MgHfPt2 [Fm-3m] / r²SCAN / optical dielectric constant (real part, 633 nm): -8.0 / ε″(633 nm): 4.2
In₂GaBi [P4/mmm, tetragonal] / r2SCAN+rVV10 / optical dielectric constant (real part, 633 nm): -33 / ε″(633 nm): 23
HfPtZn [P-62m] / r²SCAN / optical dielectric constant (real part, 633 nm): 9.9 / ε″(633 nm): 18
La2InGa2 [P4/mbm] / r²SCAN / optical dielectric constant (real part, 633 nm): -1.1 / ε″(633 nm): 27
Ca₄Pd₃Zn [Pmm2, orthorhombic] / r²SCAN / optical dielectric constant (real part, 633 nm): -6.4 / ε″(633 nm): 12
Y8SiTe3Se3 [R-3m] / r2SCAN+rVV10 / optical dielectric constant (real part, 633 nm): -0.83 / ε″(633 nm): 8.0
BaCa₃Pt [I4mm, tetragonal] / r2SCAN+rVV10 / optical dielectric constant (real part, 633 nm): -6.9 / ε″(633 nm): 7.7
CrB-type YGe [Cmcm] / r²SCAN / optical dielectric constant (real part, 633 nm): 7.7 / ε″(633 nm): 11
Sr₅LaAg₆ [Immm, orthorhombic] / r²SCAN / optical dielectric constant (real part, 633 nm): -1.9 / ε″(633 nm): 7.7
Ca₂ScRh₅Ge₂ [P4/mbm, tetragonal] / r²SCAN / optical dielectric constant (real part, 633 nm): -2.2 / ε″(633 nm): 14
YRuGeSi [P2₁/m, monoclinic] / r²SCAN / optical dielectric constant (real part, 633 nm): 5.9 / ε″(633 nm): 13
CaMg₄Zn₂ [P4₂/mnm, tetragonal] / r²SCAN / optical dielectric constant (real part, 633 nm): -23 / ε″(633 nm): 15